## HfVPt2Se8 (space group P2/m, #10), alternating spin-up and spin-down (010) planes
HSE06+D3(BJ) results
density of states within about 0.4 eV of the Fermi energy: 0.289 states/eV per atom
largest atomic spin magnetic moment: 1.854 Bohr magnetons